Formula	Symmetry	Functional	Remark	Optical dielectric constant	Refractive index n	Birefringence	sub-gap reflectivity R	Electronic polarizability volume [Å³ per formula unit]	ω_LO,max [cm^-1]
K3Sb(NO3)3F3	Cmc21	r²SCAN	has imaginary modes	2.33	1.53	0.112	0.043	20.9	1480